Task: estimate the NEVPT2 result for monoclinic Zn2Na3SbO6 (C2/m, No. 12).
Answer: Ni²⁺ ³A_2 → ³T_2 transition energy 1.06 eV, ³T1(F) crystal-field transition energy of divalent nickel 1.79 eV and Ni²⁺ ³T_1(P) band position 3.37 eV